Na2GeBr4 [Cmmm], on the lattice of Na2SnBr4 / r²SCAN / minimum optical phonon frequency ω_min at the Γ point (imaginary modes negative) -83.61 cm^-1 / average electronic part of the relative permittivity 3.433 / direction-averaged n(0) 1.853
YNiB2 [Amm2], at 6 GPa / r²SCAN / minimum optical phonon frequency ω_min at the Γ point (imaginary modes negative) 154.4 cm^-1
LaPdGa2Al4 [P4/mmm] / PBEsol / minimum optical phonon frequency ω_min at the Γ point (imaginary modes negative) 86.14 cm^-1 / phonon contribution to the basal-plane electrical resistivity at 300 K 14.09 micro-ohm cm / phonon-induced electrical resistivity in the c direction at 300 K 26.64 micro-ohm cm / e-ph coupling constant 0.269 / electronic mean free path ℓ at 300 K 15.06 nm
HfTaNbC2 [Imm2], +2% biaxial strain in the (001) plane / MACE-MPA-0 (machine-learned potential) / minimum optical phonon frequency ω_min at the Γ point (imaginary modes negative) 104.4 cm^-1
Ti3Co2Ir3 [P-62m, No. 189], -1.2% uniaxial strain along [0001] / CHGNet 0.3.0 (machine-learned potential) / minimum optical phonon frequency ω_min at the Γ point (imaginary modes negative) 51.77 cm^-1
La4Ni3PdO10 [P-1, No. 2] / PET-OMat-S (machine-learned potential) / minimum optical phonon frequency ω_min at the Γ point (imaginary modes negative) 63.27 cm^-1
RbYS2 [R-3m, No. 166] / LDA / minimum optical phonon frequency ω_min at the Γ point (imaginary modes negative) 86.07 cm^-1
HfPtCuZn [F-43m, No. 216], on the lattice of TaPtCuZn / PBEsol / minimum optical phonon frequency ω_min at the Γ point (imaginary modes negative) 118.3 cm^-1
InSbSe3 [Cmc2_1, No. 36], +1.5% uniaxial strain along [100] / r2SCAN+D3(BJ) / minimum optical phonon frequency ω_min at the Γ point (imaginary modes negative) 35.32 cm^-1
AgCd2GaTe4 [I-42m, No. 121], +1% biaxial strain in the (001) plane / PET-OMAD-S (machine-learned potential) / minimum optical phonon frequency ω_min at the Γ point (imaginary modes negative) 37.49 cm^-1
Ga2SeS [P3m1, No. 156], +1.5% uniaxial strain along [1-100], other dimensions held / HSE06+D3(BJ) / minimum optical phonon frequency ω_min at the Γ point (imaginary modes negative) 23.20 cm^-1
Sc2HfO4 [Cmmm] / SevenNet-0 (machine-learned potential) / minimum optical phonon frequency ω_min at the Γ point (imaginary modes negative) 34.31 cm^-1
CoNiW2P4 [P-3m1, No. 164] / SevenNet-l3i5 (machine-learned potential) / minimum optical phonon frequency ω_min at the Γ point (imaginary modes negative) 84.76 cm^-1
YHfPt4Ga2 [P-6m2, No. 187] / PBEsol / minimum optical phonon frequency ω_min at the Γ point (imaginary modes negative) 62.00 cm^-1 / phonon contribution to the basal-plane electrical resistivity at 300 K 18.12 micro-ohm cm / phonon-induced electrical resistivity in the c direction at 300 K 58.52 micro-ohm cm / e-ph coupling constant 0.400 / electronic mean free path ℓ at 300 K 7.011 nm
In3Al2As3Sb2 [R3m], -1.5% biaxial strain in the (10-10) plane / MACE-MPA-0 (machine-learned potential) / minimum optical phonon frequency ω_min at the Γ point (imaginary modes negative) 24.98 cm^-1
Sr2Rh [Fm-3m] / r²SCAN / minimum optical phonon frequency ω_min at the Γ point (imaginary modes negative) 101.2 cm^-1
Ta2VRh [P4/mmm] / PBEsol / minimum optical phonon frequency ω_min at the Γ point (imaginary modes negative) 104.0 cm^-1
Sc4TiVNi6 [C2/m], at 10 GPa / PBEsol / minimum optical phonon frequency ω_min at the Γ point (imaginary modes negative) 37.26 cm^-1
PdAuAgIn [I-4m2], -3.6% biaxial strain in the (100) plane / SevenNet-0 (machine-learned potential) / minimum optical phonon frequency ω_min at the Γ point (imaginary modes negative) 66.89 cm^-1
tetrapalladium sulfide [P-42_1c, No. 114] / r²SCAN / minimum optical phonon frequency ω_min at the Γ point (imaginary modes negative) 56.27 cm^-1
Cs4BeAs2 [R-3m, No. 166] / HSE06 / minimum optical phonon frequency ω_min at the Γ point (imaginary modes negative) 31.55 cm^-1
TaNbVN3 [Amm2, No. 38] / PET-OMAD-S (machine-learned potential) / minimum optical phonon frequency ω_min at the Γ point (imaginary modes negative) 152.0 cm^-1
aluminium nitride [P4_2/mnm, No. 136], -2% biaxial strain in the (110) plane / PBEsol / minimum optical phonon frequency ω_min at the Γ point (imaginary modes negative) 133.9 cm^-1 / direction-averaged lattice contribution to the thermal conductivity at 300 K 228.2 W/m·K / basal-plane (⊥ c) lattice thermal conductivity at T = 300 K 198.3 W/m·K / c-axis lattice thermal conductivity at 300 K 287.9 W/m·K / mean κ_lat of the monoisotopic crystal at T = 300 K 228.4 W/m·K; vs measured: unstrained AlN (P63mc): thermal conductivity 285 W/(m K) (300 K); unstrained AlN (wurtzite, P63mc): thermal conductivity 2.85 W/(cm K) (300 K, highest measured value)
HfFeIrZn [F-43m, No. 216], on the lattice of TiFeIrZn / r²SCAN (remark: doubtful: the run may have ended in a false, metastable or unconverged electronic or spin state) / minimum optical phonon frequency ω_min at the Γ point (imaginary modes negative) -159.3 cm^-1
LiPF6 [Fm-3m] / HSE06 / minimum optical phonon frequency ω_min at the Γ point (imaginary modes negative) -40.58 cm^-1
Y2Sc2AlN5 [R-3m, No. 166] / HSE06 / minimum optical phonon frequency ω_min at the Γ point (imaginary modes negative) 93.45 cm^-1
YB [Cmcm] / MACE-MPA-0 (machine-learned potential) / minimum optical phonon frequency ω_min at the Γ point (imaginary modes negative) 101.7 cm^-1
Y3NiIn3Sn2 [P-62m, No. 189] / SevenNet-0 (machine-learned potential) / minimum optical phonon frequency ω_min at the Γ point (imaginary modes negative) 44.56 cm^-1
CaSn2Bi2 [R-3m, No. 166] / PBEsol / minimum optical phonon frequency ω_min at the Γ point (imaginary modes negative) 48.97 cm^-1
CaAu2Sn2 [P21/m] / r²SCAN / minimum optical phonon frequency ω_min at the Γ point (imaginary modes negative) 22.88 cm^-1
Pb6SSe5 [C2/m, No. 12], +1% biaxial strain in the (100) plane / GFN1-xTB (tight binding) / minimum optical phonon frequency ω_min at the Γ point (imaginary modes negative) -78.65 cm^-1
InAl3P3Sb [P3m1], on the lattice of GaAl3P3Sb / r²SCAN / minimum optical phonon frequency ω_min at the Γ point (imaginary modes negative) 46.22 cm^-1